DFT results

Crystal & Symmetry & Method & Result \\
\hline
YI4 & C2/m & r2SCAN+rVV10 & unit cell volume (Z = 4) 995.6 Å³ \\
Au5Si & P-62m, No. 189 & DFT-PBEsol & volume of the unit cell (Z = 1) 100.2 Å³ \\
BaAg2ZnSb & Imm2 & DFT-PBEsol & volume of the unit cell 240.6 Å³; number of formula units Z 2 \\
β-GaS & - & HSE06+D3 & unit cell volume 167.0 Å³; number of atoms in the cell 8 \\
Zr2Ti6N7 & Fm-3m, No. 225 & DFT-r2SCAN & unit cell volume (Z = 4) 658.8 Å³ \\
PdTe5 & C2/m & DFT-PBEsol & cell volume V 329.9 Å³; number of atoms in the cell 12; volume per atom 27.49 Å³ \\
Mn3Sc2In6Al13O36 & Cm, No. 8 & DFT-r2SCAN & unit-cell volume (Z = 2) 1234 Å³; volume per atom 10.28 Å³ \\
SiSSe & P3m1, No. 156 & PBE+D3(BJ) & unit cell volume 57.90 Å³; number of formula units Z 1 \\
La5Au6In7 & Amm2, No. 38 & DFT-r2SCAN & unit cell volume (Z = 2) 895.3 Å³ \\
Sr2PdAuZn2 & Pmc21, No. 26 & DFT-HSE06 & unit cell volume (12 atoms) 282.8 Å³; volume per atom 23.57 Å³ \\
Ba2HfSi2O8 & P4bm, No. 100 & DFT-PBE & unit cell volume (Z = 2) 408.8 Å³; volume per atom 15.72 Å³ \\
Cd5STe2Se2 & P1, No. 1 & DFT-HSE06 & volume of the unit cell 305.9 Å³; number of formula units Z 1 \\
MgMnFeH6 & F-43m, No. 216 & r2SCANh & unit cell volume (36 atoms) 254.5 Å³; volume per atom 7.070 Å³ \\
Ge3C2 & Imm2, No. 44 & SevenNet-l3i5 (machine-learned potential) & volume of the unit cell (20 atoms) 280.7 Å³ \\
Ba2SrS3 & Immm, No. 71 & DFT-r2SCAN & cell volume V (12 atoms) 375.7 Å³ \\
ordered CuGaTe1.5Se0.5 & C2, No. 5 & DFT-r2SCAN & volume of the unit cell 414.4 Å³; number of atoms in the cell 16 \\